DFT results

Sb4 Sn1 Te7 (No. 164) / r2SCAN+rVV10 (remark: without LO-TO splitting) / highest phonon wavenumber at q = 0 (without LO–TO splitting) 170 1/cm
Ag1 Br6 Hg1 K1 (No. 1) / HSE06 / calculated VBM–CBM gap 2.57 eV
Mn2 Te4 Zr1 (No. 12) / r2SCAN+rVV10 / second-order elastic constant C11 81.0 GPa / second-order elastic constant C12 32.8 GPa / second-order elastic constant C13 30.8 GPa / second-order elastic constant C22 76.4 GPa / second-order elastic constant C23 21.5 GPa / second-order elastic constant C33 93.3 GPa
La1 Sn1 Zn1 (No. 194), electron carriers / r2SCAN + spin-orbit coupling (remark: The undoped crystal's own electrons and holes change the coefficient by 10 μV/K or more up to 10²¹ per cm³ at 300 K, up to 10²¹ at 600 K and up to 10²¹ at 900 K, and the second set's often at heavier doping and lower temperature too. Those values hang on the overlap, and on giving electrons and holes the same relaxation time. r2SCAN can close a real gap. HSE06 gives these bands no gap) / Seebeck coefficient at 300 K and a carrier concentration of 1e+18 cm⁻³ -23 uV/K / Seebeck coefficient at 300 K and a carrier concentration of 1e+19 cm⁻³ -23 uV/K / Seebeck coefficient at 300 K and a carrier concentration of 1e+20 cm⁻³ -23 uV/K
scandium monoselenide (ScSe) (No. 63) / r2SCAN+rVV10 / ρ × λ (worst axis) 68.9 ×10⁻¹⁶ Ω m²
Ba2 O21 Ta6 Te2 (111) (No. 12), O-terminated, with O, Te, O, Ba and O beneath, from the bulk band edges / HSE06 / surface EA 3.78 eV
K2 Li1 Np1 S4 (No. 10) / r2SCAN / separation of the two highest valence bands in the VBM spin channel 0.38 eV
Ba2 Fe3 Ge4 Pd1 (No. 132) / r2SCAN / cell volume per atom 21.7 Å^3/atom
Cu2 O5 W1 (No. 12) / r2SCAN / incompressibility 65 GPa
Cl4 Pd1 Pt1 S4 (No. 2) / HSE06+D3(BJ) (remark: doubtful) / orientationally averaged effective hole mass (harmonic average) 0.205 m₀
Cu1 Hf1 S3 Tl1 (011) (No. 63), Cu-terminated, with S beneath / r2SCAN / Cu surface-atom displacement along the outward normal, referenced to the slab center -0.28 angstrom
Al8 Co1 O16 Zn3 (No. 115), at T = 600 K / r2SCAN+U / κ_L 12 W/mK / isotopically pure κ_ph 12 W/mK / κ_L at 100 nm grain size 8.5 W/mK / thermal diffusivity α (lattice only) 3.1 mm²/s / constant-volume heat capacity 3.93 MJ/(m³ K) / mode-heat-capacity-weighted average anharmonic linewidth as a percentage of frequency 2.0
rhombohedral bismuth telluride / HSE06 with spin-orbit coupling / HSE06+SOC band gap 0.18 eV / E_inv (HSE06, negative for inverted bands) -0.65 eV / topological bandgap E_g,topo (HSE06) 0.18 eV
C7H5ON (No. 2) / r2SCAN+rVV10 / NN H–O separation 0.99 angstrom / NN C–H separation 1.08 angstrom / NN C–N separation 1.16 angstrom / NN C–O separation 1.35 angstrom / nearest-neighbour spacing d(C–C) 1.39 angstrom
Ag3 In1 Sr4 (No. 25) / r2SCAN / Sr 4d projected DOS at the Fermi level (states/eV per Sr atom) 0.68 / Ag 4d projected DOS at the Fermi level (states/eV per Ag atom) 0.027 / In 5s projected DOS at the Fermi level (states/eV per In atom) 0.021 / In 5p projected DOS at the Fermi level (states/eV per In atom) 1.17
Ag5 Ca6 Rh1 (No. 65) / r2SCAN / E_form -0.29 eV/atom
Mg4 O5 V1 (No. 166) / r2SCAN+U / modulus of rigidity (G) 129 GPa / E-modulus 309 GPa
Ca1 Pd5 Sb3 (No. 63) / r2SCAN / NN Pd–Sb separation 2.60 angstrom / NN Ca–Pd separation 3.33 angstrom
Na2MgHfO4 (P2/m) / r2SCAN shifted to the HSE06 gap / direct absorption onset at α = 1 μm⁻¹ 5.89 eV / calculated blueshift of the absorption onset from the bandgap 0.20 eV / direct absorption onset at α = 10 μm⁻¹ 6.83 eV / optical absorption coefficient for vertical transitions at a wavelength of 589 nm 0.00 per μm / ideal PCE at 0.5 μm absorber thickness (direct transitions only) 0.0 %
monoclinic manganese metavanadate / r2SCAN+U / rms atomic displacement of manganese per Cartesian direction at 298 K 0.091 angstrom / rms atomic displacement of vanadium per Cartesian direction at 298 K 0.070 angstrom / rms atomic displacement of oxygen per Cartesian direction at 298 K 0.093 angstrom
Au3 Bi4 Gd3 (No. 220), at T = 600 K / r2SCAN+rVV10 / median mean free path (MFP) of heat-conducting phonons 23 nm / median velocity of the phonons responsible for heat conduction 1.6 km s⁻¹ / median phonon lifetime (heat-carrying modes) 15 ps
Cu2 Mg2 Rh1 (No. 166) / r2SCAN / real part ε_1 of the complex permittivity for 633 nm light -12 / imaginary relative permittivity (2nk) at 633 nm 15
Sr5AgAu (P21/m) / r2SCAN / energy above hull (E_hull) 39 meV atom⁻¹ / E_coh 2.48 eV/atom / ρ 4.23 g cm⁻³ / formation energy per atom including spin-orbit coupling -0.305 eV/atom
Al3 C3 Y1 (No. 194) / r2SCAN + spin-orbit coupling (remark: The undoped crystal's own electrons and holes change the coefficient by 10 μV/K or more up to 10¹⁸ per cm³ at 300 K, up to 10¹⁹ at 600 K and up to 10²⁰ at 900 K, and the second set's often at heavier doping and lower temperature too. Those values, of which some even have their sign reversed, hang on the gap, and on giving electrons and holes the same relaxation time. r2SCAN usually makes a gap too narrow. HSE06 gives these bands a gap of 0.60 eV) / undoped electrical conductivity over relaxation time along the a axis at 300 K 0.026 ×10¹⁸ per Ω m s / undoped electrical conductivity over relaxation time along the a axis at 600 K 0.61 ×10¹⁸ per Ω m s / undoped electrical conductivity over relaxation time along the a axis at 900 K 2.4 ×10¹⁸ per Ω m s / intrinsic c-axis conductivity normalised by the relaxation time τ at 300 K 0.044 ×10¹⁸ per Ω m s / intrinsic c-axis conductivity normalised by the relaxation time τ at 600 K 0.92 ×10¹⁸ per Ω m s / intrinsic c-axis conductivity normalised by the relaxation time τ at 900 K 2.8 ×10¹⁸ per Ω m s
SrCdSi (P63/mmc), on the lattice of SrAgSi / PET-MAD-S 1.6 (machine-learned potential) / min. optical phonon freq. at Γ (imag. as negative) 66.83 1/cm
Hf2FeCo2 (Immm) / r2SCAN / 5d orbital population per Hf atom (occupied states) 3.1 / normalized first moment of the occupied Hf 5d projected density of states about E_F -2.47 eV / 3d orbital population per Fe atom (occupied states) 6.7 / normalized first moment of the occupied Fe 3d projected density of states about E_F -2.95 eV / 3d orbital population per Co atom (occupied states) 7.9 / normalized first moment of the occupied Co 3d projected density of states about E_F -2.28 eV
As2 Cl4 F6 (No. 85) / r2SCAN+rVV10 / modulus of rigidity (G) 8.1 GPa / E-modulus 20.8 GPa / transverse contraction ratio 0.29 / ρ 3.02 g cm⁻³ / bulk modulus (K) 16.3 GPa / elastic anisotropy (universal index) 0.55
Cd1 Hg1 Te2 (No. 31), vacant mercury site (Va_Hg) / HSE06 (remark: further charges may be stable) / trap level E_t − E_v (2+/0) 0.07 eV / trap depth E_c − E_t (2+/0) 0.65 eV / trap level E_t − E_v (0/2-) 0.38 eV / trap depth E_c − E_t (0/2-) 0.34 eV
fcc Ag(111) on an orthorhombic antiperovskite Ba3GeO(010) substrate / r2SCAN+rVV10 with HSE06 band edges (remark: this method failed a lab check: a barrier's change between two metals on one substrate) / n-type SBH 0.635 eV / p-type SBH -0.0549 eV
C1 Hf2 Si1 (No. 31) / PET-OMat-S (machine-learned potential) / min. optical phonon freq. at Γ (imag. as negative) 80.73 1/cm
F4 Mg1 Rb1 Tl1 (No. 107), -2.4% biaxial strain parallel to (001) / r2SCAN+D4 / calculated smallest direct gap 4.478 eV
γ2-Mn5Al8 / r2SCAN / ρ 4.39 g cm⁻³ / energy above the lowest-energy combination of other phases 42 meV atom⁻¹ / E_coh 3.70 eV/atom / density of states at the Fermi energy 0.39 per eV per atom